Computed values

[DFT (r2SCAN)] CdPd6Ce (P4/mmm, No. 123): nearest neighbours (Pd–Pd) = 2.84 Å, nearest neighbours (Ce–Pd) = 2.86 Å, nearest neighbours (Pd–Cd) = 2.86 Å
[G0W0+BSE] chlorine (P2_1/c, No. 14), pressure: 4.5 GPa: binding energy of the lowest direct exciton = 1.028 eV, energy of the lowest bright exciton = 3.393 eV, refractive index at 589 nm with excitons = 2.360
[DFT (r2SCAN)] (10-10)-oriented V3C2 surface (R-3c, No. 167), a half-occupied layer of V3C2 termination above V3C2: surface energy = 3.53 J/m2
[DFT (r2SCAN)] AuPd6La2B (C2/m, No. 12): colour CIELAB (L*) = 76, colour CIELAB (a*) = 2, colour CIELAB (b*) = 4, colour CIELAB (C*) = 4
[DFT (r2SCAN)] GdRaF5 (C2/c, No. 15): electrons per atom (filled shells, Gd 5d) = 1.0, band centre from the valence band top (filled shells, Gd 5d) = -2.15 eV, electrons per atom (filled shells, Gd 4f) = 7.1, band centre from the valence band top (filled shells, Gd 4f) = -0.68 eV, electrons per atom (filled shells, F 2p) = 5.7, band centre from the valence band top (filled shells, F 2p) = -1.35 eV
[r2SCAN+U] PuScCsBr6 (P312, No. 149): net moment = 0.67 μB/atom
[r2SCAN with HSE06 band edges] film of LuSi3 on a-ZrO2 (remark: a learned potential made the glass; doubtful): hole barrier = 4.118 eV
[r2SCAN+rVV10] C14H20N2O10 (P-1, No. 2): electrons per atom (filled shells, N 2p) = 3.3, band centre from the valence band top (filled shells, N 2p) = -5.59 eV